* ScTaSi2O8 (I-4m2), at 300 K: r2SCAN third-order force as a percentage of the second-order force for classical thermal displacements 12, percentage contribution of four-phonon processes to the scattering of heat-carrying phonons 3, percentage of κ_lat carried by phonon coherences 2
* ZrF4 (zirconium tetrafluoride) (P21/c), at 300 K: r2SCAN third-order force as a percentage of the second-order force for classical thermal displacements 15, percentage contribution of four-phonon processes to the scattering of heat-carrying phonons 6, percentage of κ_lat carried by phonon coherences 13
* Sr4NiO6 (R-3c), at 600 K: r2SCAN+U third-order force as a percentage of the second-order force for classical thermal displacements 21, percentage contribution of four-phonon processes to the scattering of heat-carrying phonons 8, percentage of κ_lat carried by phonon coherences 21
* Rb2CrF5 (Pnma), at 300 K: r2SCAN+U third-order force as a percentage of the second-order force for classical thermal displacements 22, percentage contribution of four-phonon processes to the scattering of heat-carrying phonons 16, percentage of κ_lat carried by phonon coherences 29